Calculated properties

Crystal, Symmetry, Theory, Remark, Result
Rh6V7, R-3m, r²SCAN, doubtful, unit-cell volume (hexagonal axes) 553.1 Å³; number of atoms in the cell 39
LuScZnIn, I4/mmm, HSE06, -, unit cell volume 350.1 Å³; number of atoms in the cell 16; volume per atom 21.88 Å³
Al3Au2CuHf3, P-62m, r²SCAN, -, cell volume (Z = 1) 157.6 Å³; volume per atom 17.51 Å³
NbP, P-6m2, r²SCAN, -, unit cell volume 32.03 Å³; number of formula units Z 1
SnNiAu, P-62m, PBEsol, -, cell volume V (Z = 3) 148.3 Å³; volume per atom 16.47 Å³
MgV2S4O2, Cm, r²SCAN, -, volume of the conventional unit cell (Z = 2) 351.6 Å³
Ti5Mo4, P-3m1, PET-OMat-S (machine-learned potential), -, volume of the unit cell 145.5 Å³; number of formula units Z 1; volume per atom 16.17 Å³
La3TaO7, C2221, LDA, doubtful, unit cell volume (Z = 4) 640.7 Å³; volume per atom 14.56 Å³
Ar4CsKTe, P-6m2, r²SCAN, -, unit cell volume 284.6 Å³; number of atoms in the cell 7
AlB3P4, R3m, GFN1-xTB (tight binding), -, cell volume (hexagonal axes) 341.2 Å³; number of atoms in the cell 24
Pt2KSe3, R-3m, Hartree-Fock, doubtful: it relaxed to a cell whose proportions differ from the given one's by over 8%, "conventional cell volume (hexagonal axes, 36 atoms) 1014 Å³"
CuAl2, Immm, PBE, -, volume of the conventional unit cell (6 atoms) 88.68 Å³
Hf2ReS5Te, Cm, r2SCAN+D3(BJ), -, unit cell volume 384.0 Å³; number of atoms in the cell 18
SnGe, F-43m, PBEsol, -, volume of the conventional unit cell 228.0 Å³; number of formula units Z 4
AlPtRhMn, F-43m, r2SCAN-L, -, unit cell volume (Z = 4) 227.8 Å³
HgZn3S4, P-43m, MACE-MPA-0 (machine-learned potential), -, unit cell volume (8 atoms) 174.2 Å³; volume per atom 21.77 Å³